Simulation summary

| crystal | symmetry | functional | remark | E_form [eV atom⁻¹] |
|---|---|---|---|---|
| BaIrGeO6 | P312, no. 149 | optB88-vdW | doubtful: it includes the strain energy of another functional's geometry | -1.77 |